1. Pd2Cu (I4/mmm), (103) surface: RPBE adsorption energy of O by RPBE 1.36 eV, adsorption energy of OH by RPBE 0.64 eV, adsorption energy of O less that of OH by RPBE 0.72 eV
2. Al2GeSe (I-42d), Se vacancy: r²SCAN with HSE06 band edges (remark: further charges may be stable) zero phonon line (electron capture at charge +2) 1.07 eV, relaxation energy (electron capture at charge +2) 0.35 eV, mean phonon energy (electron capture at charge +2) 15 meV, lower bound on the Huang Rhys factor (electron capture at charge +2) 22.7, classical barrier to nonradiative capture (electron capture at charge +2) 0.38 eV, emission peak if radiative (electron capture at charge +2) 0.73 eV
3. LaNiGe2 (Cmcm): r²SCAN electrons per atom (filled shells, Ge 4s) 1.4, band centre from the Fermi level (filled shells, Ge 4s) -8.76 eV, electrons per atom (filled shells, Ge 4p) 2.8, band centre from the Fermi level (filled shells, Ge 4p) -3.05 eV
4. Tl6MgBr8 (Fm-3m): r²SCAN+rVV10 mean electron mass 0.32 m_e
5. Y2NiPdO6 (P21/c): r²SCAN+U and HSE06 static permittivity 15.6
6. Sr2NiGa5Si (Cmcm): r²SCAN computed band gap 0.00 eV
7. tetragonal TiAl3(001) with a bcc Cr(100) overlayer: r²SCAN+rVV10 work of separation 3.00 J/m², shortest distance across 2.49 Å, contact potential -0.521 eV
8. TbPdGa2 (Cmcm), (1 1 0) face, 2 Ga termination above Pd: r²SCAN tensile surface stress averaged over directions 0.3 N/m
9. RbGaPH (P63mc): PET-OMAD-S+D3(BJ) (machine-learned potential) bulk modulus 42 GPa
10. Yb4Ge3O9F6 (Cmcm): r²SCAN hole mass (along a) 38 m_e
11. ordered LiGa0.5Al0.5Te2 (I-4): r²SCAN+rVV10 hole mass (in the ab plane) 0.75 m_e, hole mass (along c) 0.52 m_e
12. KFeSe2 (C2/c): r²SCAN+rVV10 and HSE06 static permittivity 8.7